Computed values

Q: What does r2SCAN+rVV10 give for a (101) slab of Ca5Bi3O [No. 140] (terminated by half a layer of Ca over Bi)?
A: The surface energy is 0.74 J/m2.

Task: estimate the r2SCAN meta-GGA result for the (11-3) surface of La2ZnIrO6 [P21/c] (ending in O over 3 O).
Answer: surface energy 1.27 J/m2

Q: What does r2SCAN meta-GGA give for a (001) slab of CaRuZn [No. 74] (terminated by half a layer of Zn over Ca)?
A: The surface energy is 1.09 J/m2.

Q: What does r2SCAN meta-GGA give for the (121) surface of ScNiRu [Imma] (no spin)?
A: The surface energy is 2.26 J/m2.

Q: What does r2SCAN meta-GGA give for a (011) slab of Re3S4Br [No. 14] (terminated by Br over S)?
A: The surface energy is 0.23 J/m2.

Task: estimate the r2SCAN+rVV10 result for a (001) slab of Li2CuSn2 [No. 141].
Answer: surface energy 0.94 J/m2

Q: What does r2SCAN+U give for the (100) surface of HoFeO3 [Pnma] (ending in 2 O over Ho)?
A: The surface energy is 1.42 J/m2.

Q: What does r2SCAN+U give for a (130) slab of CaMnO3 [No. 63]?
A: The surface energy is 1.03 J/m2.

Task: estimate the r2SCAN meta-GGA result for a (312) slab of Ta6NiRh [No. 200] (non-spin-polarized).
Answer: surface energy 2.90 J/m2

Task: estimate the r2SCAN+rVV10 result for a (100) slab of LiTe3 [No. 229].
Answer: surface energy 0.28 J/m2

Task: estimate the GAM result for a (11-20) slab of IrCo4Pt [No. 164] (7.8 Å thick film) (remark: doubtful: it includes the strain energy of another functional's geometry).
Answer: surface energy 2.31 J/m2

Q: What does r2SCAN meta-GGA give for the (50-1) surface of V8MoCr2 [C2/m]?
A: The surface energy is 2.61 J/m2.